With r2SCAN, we obtain for CaPtGa5 (space group P4/mmm, #123) an energy above the hull (EAH) of 84 meV/atom, a crystal binding energy relative to isolated atoms of 3.63 eV/atom, a D(EF) of 0.28 per eV per atom, a γ_band of 4.62 mJ/(mol K²), a crystal density of 7.47 g/cm³ and an E_form (SOC) of -0.489 eV/atom.
Calculations on Sr2Pt2ZnAl (space group Ibam, #72) with r2SCAN yield an energy above the hull (EAH) of 14 meV/atom, a crystal binding energy relative to isolated atoms of 4.18 eV/atom, a D(EF) of 0.44 per eV per atom, a γ_band of 6.24 mJ/(mol K²), a crystal density of 7.86 g/cm³ and an E_form (SOC) of -0.827 eV/atom.
Calculations on LiAuSb (space group F-43m) with r2SCAN yield an energy above the hull (EAH) of 157 meV/atom, a crystal binding energy relative to isolated atoms of 2.86 eV/atom, a D(EF) of 0.40 per eV per atom, a γ_band of 2.82 mJ/(mol K²), a crystal density of 8.35 g/cm³ and an E_form (SOC) of -0.350 eV/atom.
Calculations on AuGe13Si17P (space group P1, #1) with r2SCAN yield an energy above the hull (EAH) of 57 meV/atom, a crystal binding energy relative to isolated atoms of 4.23 eV/atom, a D(EF) of 0.11 per eV per atom, a γ_band of 8.0 mJ/(mol K²), a crystal density of 4.05 g/cm³ and an E_form (SOC) of 0.031 eV/atom.
With r2SCAN, we obtain for Ti3TaPd2 (space group P4/mmm) an energy above the hull (EAH) of 46 meV/atom, a crystal binding energy relative to isolated atoms of 5.40 eV/atom, a D(EF) of 0.96 per eV per atom, a γ_band of 13.56 mJ/(mol K²), a crystal density of 9.12 g/cm³ and an E_form (SOC) of -0.369 eV/atom.
Calculations on Ba2CaPt2 (space group P4/mbm, #127) with r2SCAN yield an energy above the hull (EAH) of 81 meV/atom, a crystal binding energy relative to isolated atoms of 4.26 eV/atom, a D(EF) of 0.23 per eV per atom, a γ_band of 2.65 mJ/(mol K²), a crystal density of 7.66 g/cm³ and an E_form (SOC) of -0.693 eV/atom.
Calculations on Hf2V3Fe (space group P63/mmc) with r2SCAN yield an energy above the hull (EAH) of 7 meV/atom, a crystal binding energy relative to isolated atoms of 5.33 eV/atom, a D(EF) of 0.78 per eV per atom, a γ_band of 10.98 mJ/(mol K²), a crystal density of 9.94 g/cm³ and an E_form (SOC) of -0.096 eV/atom.
With r2SCAN, we obtain for Sc3CoBi (space group P21/m, #11) an energy above the hull (EAH) of 78 meV/atom, a crystal binding energy relative to isolated atoms of 4.25 eV/atom, a D(EF) of 0.64 per eV per atom, a γ_band of 7.55 mJ/(mol K²), a crystal density of 6.15 g/cm³ and an E_form (SOC) of -0.421 eV/atom.
Calculations on MgCrB14 (space group Imma) with r2SCAN yield an energy above the hull (EAH) of 68 meV/atom, a crystal binding energy relative to isolated atoms of 5.84 eV/atom, a D(EF) of 0.11 per eV per atom, a γ_band of 4.0 mJ/(mol K²) and a crystal density of 3.05 g/cm³.
Calculations on Mg2Pd8Bi (space group C2/m) with r2SCAN yield an energy above the hull (EAH) of 26 meV/atom, a crystal binding energy relative to isolated atoms of 3.91 eV/atom, a D(EF) of 0.35 per eV per atom, a γ_band of 8.9 mJ/(mol K²), a crystal density of 10.46 g/cm³ and an E_form (SOC) of -0.384 eV/atom.
Calculations on ZrAu2Zn6 (space group C2/m, #12) with r2SCAN yield an energy above the hull (EAH) of 65 meV/atom, a crystal binding energy relative to isolated atoms of 2.59 eV/atom, a D(EF) of 0.30 per eV per atom, a γ_band of 6.48 mJ/(mol K²), a crystal density of 10.26 g/cm³ and an E_form (SOC) of -0.227 eV/atom.
With r2SCAN, we obtain for V2MoRh (space group P4/mmm) an energy above the hull (EAH) of 46 meV/atom, a crystal binding energy relative to isolated atoms of 5.36 eV/atom, a D(EF) of 0.91 per eV per atom, a γ_band of 8.56 mJ/(mol K²) and a crystal density of 8.94 g/cm³.
With r2SCAN+rVV10, we obtain for CaAg3Te3 (space group R-3, #148) an energy above the hull (EAH) of 71 meV/atom, a crystal binding energy relative to isolated atoms of 3.28 eV/atom, a D(EF) of 0.48 per eV per atom, a γ_band of 7.91 mJ/(mol K²), a crystal density of 6.46 g/cm³ and an E_form (SOC) of -0.532 eV/atom.
With r2SCAN, we obtain for Rb2K4Au2O (space group I4/mmm) an energy above the hull (EAH) of 53 meV/atom, a crystal binding energy relative to isolated atoms of 2.11 eV/atom, a D(EF) of 0.45 per eV per atom, a γ_band of 9.54 mJ/(mol K²), a crystal density of 3.73 g/cm³ and an E_form (SOC) of -0.474 eV/atom.
With r2SCAN, we obtain for Zr3RuN (space group Cmcm, #63) an energy above the hull (EAH) of 57 meV/atom, a crystal binding energy relative to isolated atoms of 6.69 eV/atom, a D(EF) of 0.82 per eV per atom, a γ_band of 9.65 mJ/(mol K²) and a crystal density of 7.69 g/cm³.
Calculations on SrPdAu2Ge (space group Imm2, #44) with r2SCAN yield an energy above the hull (EAH) of 62 meV/atom, a crystal binding energy relative to isolated atoms of 3.91 eV/atom, a D(EF) of 0.40 per eV per atom, a γ_band of 4.75 mJ/(mol K²), a crystal density of 10.43 g/cm³ and an E_form (SOC) of -0.594 eV/atom.